Formula, Space group, Case, Functional, Result
WAl5, R32, +2% biaxial strain in the (10-10) plane, PET-OMAD-S (machine-learned potential), average volume per atom 15.6 A^3/atom
triclinic Tl2SiS3, P-1, -, r2SCAN and r2SCAN+rVV10, ε_∞ 6.28; ionic contribution to the dielectric constant 11.5; refr. index 2.51; double refraction 0.207; R (below E_g) 0.184; electronic polarizability 23.6 Å³ per formula unit